Simulation summary

| compound | space group | theory | magnetic ions' share of the states at the poorer edge of the gap by DMFT, taken as 0 if there is no gap or a wide band sets it [%] | electronic heat capacity coefficient by DMFT [mJ/(mol K²)] |
|---|---|---|---|---|
| monoclinic TaV5C3 | C2/m, No. 12 | r²SCAN+DMFT at 600 K with a fixed double counting | 0.00 | 16.11 |